DFT results

1. Rb2TeSe2 (Cmc2_1), p-type transport: r2SCAN + spin-orbit coupling (remark: The undoped crystal's own electrons and holes change the coefficient by 10 μV/K or more up to 10¹⁹ per cm³ at 900 K, and the second set's often at heavier doping and lower temperature too. Those values hang on the gap, and on giving electrons and holes the same relaxation time. r2SCAN usually makes a gap too narrow. HSE06 gives these bands a gap of 1.41 eV) Seebeck coefficient at 300 K (doping 1e+18 per cm³) 585 μV/K, Seebeck coefficient at 300 K (doping 1e+19 per cm³) 388 μV/K, Seebeck coefficient at 300 K (doping 1e+20 per cm³) 206 μV/K, Seebeck coefficient at 300 K (doping 1e+21 per cm³) 66 μV/K
2. YAlGeO5 (Pbam), p-type transport: r2SCAN + spin-orbit coupling (remark: The holes are so heavy that they may hop rather than move in bands, which the calculation assumes) Seebeck coefficient at 300 K (doping 1e+18 per cm³) 781 μV/K, Seebeck coefficient at 300 K (doping 1e+19 per cm³) 583 μV/K, Seebeck coefficient at 300 K (doping 1e+20 per cm³) 385 μV/K, Seebeck coefficient at 300 K (doping 1e+21 per cm³) 189 μV/K
3. hilgardite-1A (Ca2B5O9Cl·H2O) (P1), holes: HSE06 + spin-orbit coupling Seebeck coefficient at 300 K (doping 1e+18 per cm³) 735 μV/K, Seebeck coefficient at 300 K (doping 1e+19 per cm³) 536 μV/K, Seebeck coefficient at 300 K (doping 1e+20 per cm³) 338 μV/K, Seebeck coefficient at 300 K (doping 1e+21 per cm³) 140 μV/K
4. CsTbS2 (R-3m), p-type transport: r2SCAN + spin-orbit coupling Seebeck coefficient at 300 K (doping 1e+18 per cm³) 526 μV/K, Seebeck coefficient at 300 K (doping 1e+19 per cm³) 333 μV/K, Seebeck coefficient at 300 K (doping 1e+20 per cm³) 169 μV/K, Seebeck coefficient at 300 K (doping 1e+21 per cm³) 71 μV/K
5. ordered Ba0.5Sr0.25Ca0.25Se (P2/m), electrons in the conduction band: r2SCAN + spin-orbit coupling Seebeck coefficient at 300 K (doping 1e+18 per cm³) -482 μV/K, Seebeck coefficient at 300 K (doping 1e+19 per cm³) -290 μV/K, Seebeck coefficient at 300 K (doping 1e+20 per cm³) -126 μV/K, Seebeck coefficient at 300 K (doping 1e+21 per cm³) -32 μV/K
6. Sr2PdZrO6 (P2_1/c), p-type transport: HSE06 + spin-orbit coupling Seebeck coefficient at 300 K (doping 1e+18 per cm³) 745 μV/K, Seebeck coefficient at 300 K (doping 1e+19 per cm³) 547 μV/K, Seebeck coefficient at 300 K (doping 1e+20 per cm³) 352 μV/K, Seebeck coefficient at 300 K (doping 1e+21 per cm³) 178 μV/K
7. cristobalite-type BAsO4 (I-4), electrons: r2SCAN + spin-orbit coupling Seebeck coefficient at 300 K (doping 1e+18 per cm³) -438 μV/K, Seebeck coefficient at 300 K (doping 1e+19 per cm³) -245 μV/K, Seebeck coefficient at 300 K (doping 1e+20 per cm³) -88 μV/K, Seebeck coefficient at 300 K (doping 1e+21 per cm³) -22 μV/K
8. ordered Sn0.5Si0.5F3 (Fm-3m), p-type transport: HSE06 + spin-orbit coupling Seebeck coefficient at 300 K (doping 1e+18 per cm³) 766 μV/K, Seebeck coefficient at 300 K (doping 1e+19 per cm³) 567 μV/K, Seebeck coefficient at 300 K (doping 1e+20 per cm³) 369 μV/K, Seebeck coefficient at 300 K (doping 1e+21 per cm³) 168 μV/K
9. ScNb3(PO4)6 (R3), electrons in the conduction band: r2SCAN + spin-orbit coupling (remark: The electrons are so heavy that they may hop rather than move in bands, which the calculation assumes) Seebeck coefficient at 300 K (doping 1e+18 per cm³) -733 μV/K, Seebeck coefficient at 300 K (doping 1e+19 per cm³) -534 μV/K, Seebeck coefficient at 300 K (doping 1e+20 per cm³) -336 μV/K, Seebeck coefficient at 300 K (doping 1e+21 per cm³) -134 μV/K
10. Sr2ZnAsP (Cmc2_1), p-type transport: HSE06 + spin-orbit coupling Seebeck coefficient at 300 K (doping 1e+18 per cm³) 404 μV/K, Seebeck coefficient at 300 K (doping 1e+19 per cm³) 218 μV/K, Seebeck coefficient at 300 K (doping 1e+20 per cm³) 94 μV/K, Seebeck coefficient at 300 K (doping 1e+21 per cm³) 39 μV/K
11. NbP2 (niobium diphosphide) (C2/m), electrons in the conduction band: HSE06 + spin-orbit coupling Seebeck coefficient at 300 K (doping 1e+18 per cm³) 24 μV/K, Seebeck coefficient at 300 K (doping 1e+19 per cm³) 20 μV/K, Seebeck coefficient at 300 K (doping 1e+20 per cm³) -31 μV/K, Seebeck coefficient at 300 K (doping 1e+21 per cm³) -22 μV/K
12. TlF3 (thallium(III) fluoride) (Pnma), p-type transport: r2SCAN + spin-orbit coupling (remark: The holes are so heavy that they may hop rather than move in bands, which the calculation assumes) Seebeck coefficient at 300 K (doping 1e+18 per cm³) 832 μV/K, Seebeck coefficient at 300 K (doping 1e+19 per cm³) 633 μV/K, Seebeck coefficient at 300 K (doping 1e+20 per cm³) 435 μV/K, Seebeck coefficient at 300 K (doping 1e+21 per cm³) 237 μV/K
13. Ag5(PO4)Se (P4/nmm), electrons: r2SCAN + spin-orbit coupling (remark: The undoped crystal's own electrons and holes change the coefficient by 10 μV/K or more up to 10¹⁸ per cm³ at 600 K and up to 10¹⁹ at 900 K, and the second set's often at heavier doping and lower temperature too. Those values hang on the gap, and on giving electrons and holes the same relaxation time. r2SCAN usually makes a gap too narrow. HSE06 gives these bands a gap of 1.34 eV) Seebeck coefficient at 300 K (doping 1e+18 per cm³) -335 μV/K, Seebeck coefficient at 300 K (doping 1e+19 per cm³) -154 μV/K, Seebeck coefficient at 300 K (doping 1e+20 per cm³) -46 μV/K
14. Ba3Sc2S6 (I4/mmm), p-type transport: HSE06 + spin-orbit coupling Seebeck coefficient at 300 K (doping 1e+18 per cm³) 479 μV/K, Seebeck coefficient at 300 K (doping 1e+19 per cm³) 280 μV/K, Seebeck coefficient at 300 K (doping 1e+20 per cm³) 92 μV/K, Seebeck coefficient at 300 K (doping 1e+21 per cm³) 25 μV/K
15. BaSc2S4 (Pnma), electrons in the conduction band: r2SCAN + spin-orbit coupling Seebeck coefficient at 300 K (doping 1e+18 per cm³) -450 μV/K, Seebeck coefficient at 300 K (doping 1e+19 per cm³) -256 μV/K, Seebeck coefficient at 300 K (doping 1e+20 per cm³) -95 μV/K, Seebeck coefficient at 300 K (doping 1e+21 per cm³) -21 μV/K
16. TaVO5 (P21/c), holes: r2SCAN + spin-orbit coupling Seebeck coefficient at 300 K (doping 1e+18 per cm³) 698 μV/K, Seebeck coefficient at 300 K (doping 1e+19 per cm³) 499 μV/K, Seebeck coefficient at 300 K (doping 1e+20 per cm³) 302 μV/K, Seebeck coefficient at 300 K (doping 1e+21 per cm³) 115 μV/K
17. BaSn (Cmcm), holes: r2SCAN + spin-orbit coupling (remark: The undoped crystal's own electrons and holes change the coefficient by 10 μV/K or more up to 10²⁰ per cm³ at 300 K, up to 10²⁰ at 600 K and up to 10²¹ at 900 K, and the second set's often at heavier doping and lower temperature too. Those values, of which some even have their sign reversed, hang on the overlap, and on giving electrons and holes the same relaxation time. r2SCAN can close a real gap. HSE06 gives these bands no gap) Seebeck coefficient at 300 K (doping 1e+18 per cm³) -5 μV/K, Seebeck coefficient at 300 K (doping 1e+19 per cm³) -4 μV/K, Seebeck coefficient at 300 K (doping 1e+20 per cm³) -3 μV/K, Seebeck coefficient at 300 K (doping 1e+21 per cm³) 7 μV/K
18. C2H3AgN4 (C2/c), p-type transport: HSE06 + spin-orbit coupling Seebeck coefficient at 300 K (doping 1e+18 per cm³) 724 μV/K, Seebeck coefficient at 300 K (doping 1e+19 per cm³) 525 μV/K, Seebeck coefficient at 300 K (doping 1e+20 per cm³) 327 μV/K, Seebeck coefficient at 300 K (doping 1e+21 per cm³) 127 μV/K
19. Ta2NiSe7 (C2/m), electrons: r2SCAN + spin-orbit coupling (remark: The undoped crystal's own electrons and holes change the coefficient by 10 μV/K or more up to 10²⁰ per cm³ at 300 K, up to 10²⁰ at 600 K and up to 10²¹ at 900 K, and the second set's often at heavier doping and lower temperature too. Those values, of which some even have their sign reversed, hang on the overlap, and on giving electrons and holes the same relaxation time. r2SCAN can close a real gap. HSE06 gives these bands no gap) Seebeck coefficient at 300 K (doping 1e+18 per cm³) -6 μV/K, Seebeck coefficient at 300 K (doping 1e+19 per cm³) -6 μV/K, Seebeck coefficient at 300 K (doping 1e+20 per cm³) -6 μV/K, Seebeck coefficient at 300 K (doping 1e+21 per cm³) -30 μV/K
20. BiGaRh2S6 (P2_1/m), electrons in the conduction band: HSE06 + spin-orbit coupling Seebeck coefficient at 300 K (doping 1e+18 per cm³) -618 μV/K, Seebeck coefficient at 300 K (doping 1e+19 per cm³) -420 μV/K, Seebeck coefficient at 300 K (doping 1e+20 per cm³) -224 μV/K, Seebeck coefficient at 300 K (doping 1e+21 per cm³) -61 μV/K
21. BaBi2Nb2O9 (barium bismuth niobate) (I4/mmm), p-type transport: r2SCAN + spin-orbit coupling Seebeck coefficient at 300 K (doping 1e+18 per cm³) 641 μV/K, Seebeck coefficient at 300 K (doping 1e+19 per cm³) 443 μV/K, Seebeck coefficient at 300 K (doping 1e+20 per cm³) 254 μV/K, Seebeck coefficient at 300 K (doping 1e+21 per cm³) 86 μV/K
22. TeO2 (tellurium dioxide) (P-1), electrons in the conduction band: r2SCAN + spin-orbit coupling Seebeck coefficient at 300 K (doping 1e+18 per cm³) -544 μV/K, Seebeck coefficient at 300 K (doping 1e+19 per cm³) -349 μV/K, Seebeck coefficient at 300 K (doping 1e+20 per cm³) -175 μV/K, Seebeck coefficient at 300 K (doping 1e+21 per cm³) -74 μV/K
23. Zr2InC MAX phase, electrons in the conduction band: HSE06 + spin-orbit coupling Seebeck coefficient at 300 K (doping 1e+18 per cm³) -1 μV/K, Seebeck coefficient at 300 K (doping 1e+19 per cm³) -1 μV/K, Seebeck coefficient at 300 K (doping 1e+20 per cm³) -1 μV/K, Seebeck coefficient at 300 K (doping 1e+21 per cm³) 1 μV/K
24. CaAgSeF (P4/nmm), electrons in the conduction band: r2SCAN + spin-orbit coupling Seebeck coefficient at 300 K (doping 1e+18 per cm³) -343 μV/K, Seebeck coefficient at 300 K (doping 1e+19 per cm³) -161 μV/K, Seebeck coefficient at 300 K (doping 1e+20 per cm³) -47 μV/K